Computed values

Ti₂Nb₃Ni₅ [P4/mmm, No. 123]; PET-OMat-S (machine-learned potential); cell volume V (10 atoms): 141.0 Å³
Cu2SnTe3 [Fdd2]; r2SCAN+rVV10; volume of the conventional unit cell: 2709 Å³; number of atoms in the cell: 96